DFT results

Task: estimate the r2SCAN result for monoclinic SrPt2InSn [P21/m].
Answer: unscreened plasma energy of free electrons 4.33 eV, least unscreened plasma energy over polarisations 2.79 eV, lowest plasmon 11.72 eV, plasmonic quality −ε1/ε2 at 633 nm 0.68, sunlight absorbed by an opaque piece 34 % and daylight through a 10 nm film 32 %

Task: estimate the r2SCAN result for tetragonal Ca5Pd4Au [P4/mmm].
Answer: unscreened plasma energy of free electrons 4.69 eV, least unscreened plasma energy over polarisations 4.36 eV, lowest plasmon 10.01 eV, plasmonic quality −ε1/ε2 at 633 nm 1.5, sunlight absorbed by an opaque piece 31 % and daylight through a 10 nm film 49 %

Task: estimate the r2SCAN result for cubic La4Pd12As [Im-3m].
Answer: unscreened plasma energy of free electrons 2.91 eV, lowest plasmon 10.29 eV, sunlight absorbed by an opaque piece 51 %, daylight through a 10 nm film 28 % and mean interband ε2 from 800 to 2500 nm 24

Q: What does r2SCAN give for tetragonal ScNiPt2 [I4/mmm]?
A: The unscreened plasma energy of free electrons is 4.50 eV, the lowest plasmon is 11.89 eV, the sunlight absorbed by an opaque piece is 43 %, the daylight through a 10 nm film is 18 % and the mean interband ε2 from 800 to 2500 nm is 27.

Q: What does r2SCAN give for tetragonal ZrNiSiP [P4/nmm]?
A: The unscreened plasma energy of free electrons is 3.60 eV, the least unscreened plasma energy over polarisations is 2.21 eV, the lowest plasmon is 19.23 eV, the plasmonic quality −ε1/ε2 at 633 nm is 0.01, the sunlight absorbed by an opaque piece is 45 % and the daylight through a 10 nm film is 28 %.

Q: What does r2SCAN give for tetragonal LaRhPtP [P4/nmm]?
A: The unscreened plasma energy of free electrons is 3.43 eV, the lowest plasmon is 13.90 eV, the sunlight absorbed by an opaque piece is 54 %, the daylight through a 10 nm film is 35 %, the width of hyperbolic range is 0.00 eV and the mean interband ε2 from 800 to 2500 nm is 22.

Q: What does r2SCAN give for orthorhombic Ta3B4 [Immm]?
A: The unscreened plasma energy of free electrons is 6.13 eV, the least unscreened plasma energy over polarisations is 5.69 eV, the lowest plasmon is 23.73 eV, the plasmonic quality −ε1/ε2 at 633 nm is 0.16, the sunlight absorbed by an opaque piece is 38 % and the daylight through a 10 nm film is 26 %.

Task: estimate the r2SCAN result for hexagonal Zr5Pb3Ge [P63/mcm].
Answer: unscreened plasma energy of free electrons 2.74 eV, least unscreened plasma energy over polarisations 2.22 eV, lowest plasmon 16.11 eV, sunlight absorbed by an opaque piece 49 %, daylight through a 10 nm film 25 % and width of hyperbolic range 0.00 eV

Task: estimate the r2SCAN result for hexagonal Sc3PdAl3Ge2 [P-62m].
Answer: unscreened plasma energy of free electrons 3.05 eV, least unscreened plasma energy over polarisations 2.53 eV, lowest plasmon 15.91 eV, sunlight absorbed by an opaque piece 48 %, daylight through a 10 nm film 20 % and width of hyperbolic range 0.00 eV

Task: estimate the r2SCAN result for Zr3NiRh2 [Cmmm].
Answer: unscreened plasma energy of free electrons 5.48 eV, least unscreened plasma energy over polarisations 4.97 eV, lowest plasmon 11.68 eV, plasmonic quality −ε1/ε2 at 633 nm 0.30, sunlight absorbed by an opaque piece 39 % and daylight through a 10 nm film 40 %

Task: estimate the r2SCAN result for orthorhombic Cu2GaAl [Pmmn].
Answer: unscreened plasma energy of free electrons 5.81 eV, least unscreened plasma energy over polarisations 5.16 eV, lowest plasmon 15.97 eV, plasmonic quality −ε1/ε2 at 633 nm 0.17, sunlight absorbed by an opaque piece 29 % and daylight through a 10 nm film 9 %

Q: What does r2SCAN give for tetragonal HfZr3Rh2 [P4mm]?
A: The unscreened plasma energy of free electrons is 3.99 eV, the least unscreened plasma energy over polarisations is 3.42 eV, the lowest plasmon is 13.24 eV, the sunlight absorbed by an opaque piece is 40 %, the daylight through a 10 nm film is 17 % and the width of hyperbolic range is 0.00 eV.